formula & space group & method & shear modulus [GPa] & Young's modulus [GPa] & measured \\
\hline
CsZn4(BO3)3 & P2/c & r2SCAN meta-GGA & 27 & 72 & - \\
α-Zn$_{3}$P$_{2}$ & No. 137 & r2SCAN meta-GGA & 39 & 100 & Young's modulus 98 GPa (polycrystal, ultrasonic wave velocities) \\